Q: What does LDA give for a two-dimensional (2D) nanosheet of lead dibromide (space group No. 186) (1 layer)?
A: The energy of cleavage is 0.13 J/m2.

Q: What does B3PW91 give for MoSeTe (space group No. 186) (-0.5% biaxial strain in the (0001) plane)?
A: The calculated energy gap is 1.44 eV.

Task: estimate the r2SCAN+rVV10 result for Ca3Tl5 (space group No. 63).
Answer: plasma frequency maximized over polarization directions 3.40 eV and plasma frequency anisotropy (ωp,max − ωp,min) 0.09 eV

Task: estimate the r2SCAN result for Mo3N4Zr (space group No. 187).
Answer: bulk modulus K 323 GPa

Q: What does HSE06 give for CsLuO2 (space group No. 194)?
A: The calculated Eg^dir is 4.44 eV, the crystallographic density Dx is 7.97 g/cc and the decomposition energy (negative if stable) is 12 meV atom⁻¹.
As measured, CsLuO2 (phase not stated) has a density of 7.8 g/cm³.

Q: What does HSE06 give for B2GaLaO6 (space group No. 167)?
A: The calculated Eg^dir is 7.08 eV.

Task: estimate the r2SCAN+rVV10 result for caesium dichlorobromide (space group No. 166).
Answer: magnetization M 0.00 μB per atom

Q: What does r2SCAN+U give for NaMnF4 (space group P21/c)?
A: The crystallographic density Dx is 3.32 g/cc and the decomposition energy (negative if stable) is -26 meV atom⁻¹.

Q: What does r2SCAN give for AlGa2P2Sb (space group No. 119) (on the lattice of Ga2AlP2As)?
A: The hole effective mass (harmonic mean over directions) is 0.225 m_0.

Task: estimate the GLLB-SC result for Na3As-type sodium antimonide.
Answer: calculated energy gap 1.90 eV
As measured, Na3Sb (P63/mmc) has a band gap of 1.1 eV (hexagonal, n-type photocathode).

Task: estimate the r2SCAN result for LiSb2Sn2Te (space group No. 166).
Answer: crystallographic density Dx 5.91 g/cc, decomposition energy (negative if stable) 60 meV atom⁻¹, atomization energy per atom 2.87 eV atom⁻¹ and total density of states (TDOS) at EF 0.04 per eV per atom

Q: What does PET-OMat-S (machine-learned potential) give for CdNiSn2 (space group No. 164)?
A: The formation energy per atom is -0.12 eV atom⁻¹.

Q: What does r2SCAN+D3(BJ)-ATM give for rock-salt CaSe (space group Fm-3m)?
A: The static dielectric constant κ is 10.7.
When it is measured, the static permittivity is 7.8.

Q: What does r2SCAN give for KSi (space group P-43n)?
A: The crystallographic density Dx is 1.78 g/cc, the decomposition energy (negative if stable) is -124 meV atom⁻¹ and the atomization energy per atom is 2.90 eV atom⁻¹.

Q: What does HSE06 give for zinc-blende boron arsenide?
A: The calculated energy gap is 1.86 eV.
When it is measured, the band gap is 1.81 eV (cubic).

Task: estimate the HSE06 result for GeO4Ti (space group No. 109).
Answer: calculated energy gap 3.16 eV